Calculated properties

crystal, space group, system, method, result
FrFe(CO3)2, "R-3, #148", -, r2SCAN+U, mh (∥ ab) 3.6 m_e
Mg4RhPd, "P4/mmm, #123", -, r2SCAN meta-GGA, width of the energy range where the principal components of Re ε differ in sign 0.00 eV; absorptive part ε2 of the interband dielectric function averaged from 800 to 2500 nm 26
Ga2Te3, Imm2, -, r2SCAN meta-GGA, refractive index for polarisation parallel to the a-axis 3.122; index of refraction for b-polarized light 3.103; index of refraction for c-polarized light 3.098
FeIn, "Pm-3m, #221", -, SevenNet-0 (machine-learned potential), ΔEf 0.34 eV/atom
ordered LaP0.2Sb0.8(001) surface, "I4/mmm, #139", 15.9 Å film, r2SCAN+D4, surface energy per unit area 0.63 J/m²
H2HgF4, "C2/m, #12", -, r2SCAN+D3(BJ), compression modulus 31 GPa
In4GaAs3Sb2, R3m, at 1.5 GPa, PET-OMat-S (machine-learned potential), wavenumber of the lowest-lying optical phonon at the Brillouin zone centre (negative if imaginary) 24.45 1/cm
ZnCd3Se2Te2, Amm2, -, DFT (PBEsol), "wavenumber of the lowest-lying optical phonon at the Brillouin zone centre (negative if imaginary) 28.65 1/cm; orientation-averaged phonon thermal conductivity at 300 K 3.666 W m⁻¹ K⁻¹; mean phonon thermal conductivity κph at 300 K, excluding phonon-isotope scattering 3.712 W m⁻¹ K⁻¹"